Simulation summary

Calculations on Sr2BiNbO6 [Amm2] with r2SCAN+rVV10 yield a unit cell volume of 448.3 Å³, a number of formula units Z of 2 and a volume per atom of 22.42 Å³. With r2SCAN+rVV10, we obtain for C13H10ClNO2 [P-1] a unit cell volume (54 atoms) of 536.8 Å³. Calculations on CuFeHf2 [Fm-3m] with r2SCAN+rVV10 yield a unit cell volume of 256.9 Å³, a number of formula units Z of 4 and a volume per atom of 16.06 Å³. Calculations on hexagonal strontium nickelate with vdW-DF3-opt1 yield a unit cell volume of 117.0 Å³ and a number of atoms in the cell of 10. Calculations on Ga2Al [Fm-3m] with MACE-MPA-0 (machine-learned potential) yield a volume of the conventional unit cell of 243.3 Å³ and a number of atoms in the cell of 12. With BEEF-vdW, we obtain for InTl2K3I6 [Cm] a cell volume V of 1149 Å³ and a number of formula units Z of 2. With DFT-r2SCAN, we obtain for antiperovskite AlSc3C [Pm-3m] a unit-cell volume of 91.25 Å³ and a number of atoms in the cell of 5. With PET-OMAD-S+D3(BJ) (machine-learned potential), we obtain for ZnHgS2 [P-3m1] a unit-cell volume of 169.5 Å³ and a number of formula units Z of 2. With DFT-PBE, we obtain for Ga3AlP2As2 [Fmm2] a unit cell volume (32 atoms) of 711.0 Å³. Calculations on KCd4As3 [P4/mmm] with r2SCAN+rVV10 yield a volume of the conventional unit cell of 206.8 Å³ and a number of formula units Z of 1. With DFT-PBE, we obtain for Al2InP3 [P3m1] a volume of the conventional unit cell of 135.6 Å³ and a number of atoms in the cell of 6. With MACE-MPA-0 (machine-learned potential), we obtain for Sn2GeSiO8 [Pmmm] a cell volume (12 atoms) of 129.8 Å³ and a volume per atom of 10.81 Å³. Calculations on GaAlNSb [P3m1] with PET-OMat-S (machine-learned potential) yield a unit cell volume (4 atoms) of 77.96 Å³ and a volume per atom of 19.49 Å³. With MS-PBEl, we obtain for SnGa2Sr3Ge [Imm2] a unit cell volume of 419.2 Å³, a number of formula units Z of 2 and a volume per atom of 29.94 Å³. With PET-OMat-S (machine-learned potential), we obtain for NiGdSi [P4/nmm] a cell volume (6 atoms) of 108.6 Å³. With mBEEF, we obtain for RhMoZr2 [Fm-3m] a unit-cell volume (Z = 4) of 282.1 Å³.